Hf<sub>6</sub>Ge<sub>2</sub>B in P-62m, hexagonal by DFT-r2SCAN -> quadrupole coupling size (B) 0.976 MHz, highest NQR line (B) 0.488 MHz
Rb<sub>2</sub>Ca(SeO<sub>3</sub>)<sub>2</sub> in R-3m, rhombohedral by DFT-r2SCAN -> quadrupole coupling size (Ca) 1.26 MHz, highest NQR line (Ca) 0.269 MHz, field gradient Vzz (Se) -33.5 ×10²¹ V/m², field gradient's asymmetry (Se) 0.00, field gradient Vzz (O) 13.5 ×10²¹ V/m², field gradient's asymmetry (O) 0.09
Mg<sub>8</sub>CuGa<sub>2</sub> in C2/m, monoclinic by DFT-r2SCAN -> quadrupole coupling size (Ga) 10.2 MHz, highest NQR line (Ga) 5.71 MHz
SrMg2Si2 in I4/mmm by DFT-r2SCAN -> quadrupole coupling size (Mg) 1.70 MHz, highest NQR line (Mg) 0.509 MHz, field gradient Vzz (Si) 3.21 ×10²¹ V/m², field gradient's asymmetry (Si) 0.00